Calculated properties

the lanthanum iron silicide LaFeSi$_2$ (Cmcm, orthorhombic) was studied in DFT-r2SCAN, where its phonon contribution to the entropy (T = 50 K) equals 8.0 J/(mol K), its phonon contribution to the entropy (T = 100 K) equals 32.4 J/(mol K), its phonon contribution to the entropy (T = 200 K) equals 79.2 J/(mol K), its phonon contribution to the entropy (T = 298 K) equals 113.6 J/(mol K), its phonon contribution to the entropy (T = 600 K) equals 179.6 J/(mol K) and its phonon contribution to the entropy (T = 1000 K) equals 229.6 J/(mol K).